Simulation summary

Formula, Theory, Remark, Allen-Feldman thermal conductivity at 300 K [W/(m K)], Thermal diffusivity at 300 K [mm²/s]
"glassy silicon-nitrogen-oxygen-hydrogen (64 at.% Si, 21 at.% N, 7 at.% O and 8 at.% H, 2.140 g/cc)", r2SCAN+rVV10, a learned potential made the glass; this method failed its lab check; its conductivities tend to be low, 0.643, 0.397